* AlGaN (18.75% Al)/AlN interface (substrate: AlN(0001)): HSE06 with spin–orbit coupling (remark: this method failed a lab check: barrier for holes) hole barrier from the first layer into the second 0.724 eV
* BiScO$_3$/KNb$_{0.75}$Sb$_{0.25}$O$_3$ interface (substrate: BiScO$_3$(001)): a dielectric-dependent hybrid with spin–orbit coupling hole barrier from the first layer into the second 0.457 eV, computed first layer's gap 3.488 eV, computed second layer's gap 3.107 eV
* KTa$_{0.75}$Nb$_{0.25}$O$_3$/Ba$_{0.5}$Pb$_{0.5}$Hf$_{0.75}$Ti$_{0.25}$O$_3$ interface (substrate: PrScO$_3$(001)): a dielectric-dependent hybrid with spin–orbit coupling hole barrier from the first layer into the second -0.561 eV, computed first layer's gap 3.356 eV, computed second layer's gap 3.696 eV
* AlGaN (50% Al)/AlN interface (substrate: AlN(0001)): HSE06 with spin–orbit coupling (remark: this method failed a lab check: barrier for holes) hole barrier from the first layer into the second 0.451 eV
* GeSn (9.375% Sn)/ZnSTe (43.75% Te) interface (substrate: Ge(110)): HSE06 with spin–orbit coupling hole barrier from the first layer into the second 1.348 eV, computed first layer's gap 0.364 eV, computed second layer's gap 2.203 eV
* NaNbO3/KSbO3 on LSAT(001): a dielectric-dependent hybrid with spin–orbit coupling hole barrier from the first layer into the second 0.455 eV, computed first layer's gap 3.539 eV, computed second layer's gap 1.999 eV
* β-AlIn$_{0.25}$Ga$_{0.75}$O$_3$/β-(Al$_{0.25}$Ga$_{0.75}$)$_2$O$_3$ interface (substrate: β-AlIn$_{0.25}$Ga$_{0.75}$O$_3$(−201)): a dielectric-dependent hybrid with spin–orbit coupling (remark: this method failed a lab check: barrier for holes) hole barrier from the first layer into the second -0.008 eV
* PbZrO$_3$/BaZr$_{0.75}$Ti$_{0.25}$O$_3$ interface (substrate: PbZrO$_3$(001)): a dielectric-dependent hybrid with spin–orbit coupling hole barrier from the first layer into the second 0.962 eV, computed first layer's gap 3.495 eV, computed second layer's gap 4.289 eV
* BaHf0.75Sn0.25O3/LaInO3 on LaInO3(001): a dielectric-dependent hybrid with spin–orbit coupling hole barrier from the first layer into the second -0.418 eV, computed first layer's gap 6.044 eV, computed second layer's gap 4.780 eV
* BaTi0.5Ge0.5O3/KNbO3 on SrTiO3(001): a dielectric-dependent hybrid with spin–orbit coupling hole barrier from the first layer into the second 0.0724 eV, computed first layer's gap 4.41 eV, computed second layer's gap 2.98 eV
* GaAs/In$_{0.25}$Al$_{0.75}$As$_{0.25}$P$_{0.75}$ interface (substrate: GaAs(001)): HSE06 with spin–orbit coupling hole barrier from the first layer into the second 0.696 eV, computed first layer's gap 1.304 eV, computed second layer's gap 1.998 eV
* SrSn0.75Ge0.25O3/LaAlO3 on NdGaO3(001): a dielectric-dependent hybrid with spin–orbit coupling hole barrier from the first layer into the second -0.602 eV, computed first layer's gap 4.37 eV, computed second layer's gap 5.44 eV